Calculated properties

litidionite (KNaCuSi4O10) / r²SCAN / E_f -2.6 eV/atom